formula, space group, theory, remark, net magnetic moment [μB per formula unit]
N2O3Ti4, "P3, trigonal", r2SCAN, -, 0.11
CoNiO2, "R-3m, rhombohedral", PBEsol, -, 1.00
Br2Cl4ReRu, "C2/m, monoclinic", r2SCAN+rVV10, -, 0.00
AsCo3Mg2, "R-3m, rhombohedral", PBEsol, other calculations of this phase find no net moment, 1.99
Al3Au4, "Im-3m, cubic", r2SCAN, -, 0.00
As4Sb2Sn2Sr, "P-3m1, trigonal", r2SCAN, -, 0.00
CoRu3TaTi3, "P4mm, tetragonal", TM, another spin order may be lower, 1.62
FeIrV2, "Fm-3m, cubic", r2SCAN, -, 0.98
BrF2Mo, "Immm, orthorhombic", r2SCAN+rVV10, -, 3.0
FeNa2O6Te, "P-1, triclinic", PBE, -, 0.00
B2CoFe2Pt, "Fmm2, orthorhombic", r2SCAN, another spin order may be lower, 6.54
Ni2CrGeO6, P1, r2SCAN+U, -, 0.00
AuBa4, "Cm, monoclinic", r2SCAN, -, 0.42
CoZr2, "I4/mcm, tetragonal", r2SCAN+D3, in its own antiferromagnetic order, 0.00
Br2CaI2Sr, "C2/m, monoclinic", r2SCAN+rVV10, -, 0.00
Fe2Ni9Pt, "P4/mmm, tetragonal", r2SCAN, another spin order may be lower, 12.95